Within r2SCAN, MnFe₆P₄ (P6̄m2, hexagonal) is found to have a L* value of 77, a color coordinate a* of 0.00, a b* coordinate in CIELAB colour space of 3 and a C*ab of 3. Within r2SCAN, Na₃VOS₃ (Cmc2₁, orthorhombic) is found to have a ferroelectric switching barrier (upper bound) of 471 meV/atom, an upper limit on the intrinsic ferroelectric switching field Esw of 199 MV/cm and an excess energy of the non-polar reference phase over the polar crystal of 471 meV/atom.